Calculations on Sc<sub>4</sub>C<sub>2</sub>F (space group R-3m) with r²SCAN yield a bulk modulus K of 96 GPa.
Calculations on Ca3Fe2Si4O14 (space group C2/c) with r²SCAN+U yield a bulk modulus K of 103 GPa.
Calculations on blue bronze K<sub>3</sub>Mo<sub>10</sub>O<sub>30</sub> with vdW-DF2 yield a compressional wave velocity v<sub>p</sub> of 4.82 km/s, a transverse sound speed c<sub>T</sub> of 2.83 km/s and a Debye temperature (Θ<sub>D</sub>) of 349 K. As measured, K0.30MoO3 (alloy, C2/m) has a Debye temperature of 320 K (calorimetric, low-temperature specific heat).
Calculations on Pd<sub>2</sub>RhS<sub>2</sub> (space group Ibam) with r²SCAN yield a lightness in the CIE L*a*b* color space of 79, a CIELAB a* (+ red, − green) of -1, a CIELAB b* of 2 and a colour coordinate C* (CIELAB) of 2.
With r²SCAN+rVV10, we obtain for a LiF(100)/Nd<sub>2</sub>O<sub>3</sub>(0001) stack a work of separation (WoS) of 0.486 J m⁻², a shortest film–substrate distance of 2.05 angstrom and an interface dipole of -0.516 eV.
With r²SCAN, we obtain for Cu<sub>2</sub>HgSiTeS<sub>3</sub> (space group Cm) (calculated at 300 K) a median mean free path of heat-carrying phonons of 10 nm, a median group velocity of heat-carrying phonons of 1.6 km/s and a median phonon lifetime (heat-carrying modes) of 8.0 ps.
With GGA-PBEsol, we obtain for magnesium scandium sulfide (space group C2/m) a net magnetic moment μ of 0.00 Bohr magnetons per atom.
Calculations on Ca5Bi6NiO12Cl6 (space group Pm) with r²SCAN yield a bulk modulus K of 38 GPa.
Calculations on the Zn<sub>Ga</sub>–F<sub>O</sub> center in beta-gallium oxide (space group C2/m) with HSE yield a total magnetization for charge state q = +1 of 1 Bohr magnetons and a total magnetization for charge state q = 0 of 0 Bohr magnetons.
Calculations on V<sub>2</sub>Pd<sub>2</sub>Pt (space group Immm) with r²SCAN yield a formation energy of -0.43 eV atom⁻¹.
With r²SCAN shifted to the HSE06 gap + SOC, we obtain for Bi<sub>5</sub>O<sub>7</sub>I (space group C2/m) a 589 nm refractive index along an indicatrix axis inclined at 45° to a of 2.50, a RI at 589 nm (27° from the c axis) of 2.53 and an index of refraction along b at a wavelength of 589 nm of 2.68.
With r²SCAN, we obtain for NaBeB3O6 (space group Pna21) a Pugh's ratio B/G of 1.63, a compressional wave velocity of 4.81 km/s, a shear sound velocity of 2.79 km/s, a Debye sound velocity v<sub>D</sub> of 3.10 km/s, a Debye temperature (Θ<sub>D</sub>) of 418 K and a lower limit of lattice thermal conductivity of 1.2 W/m·K.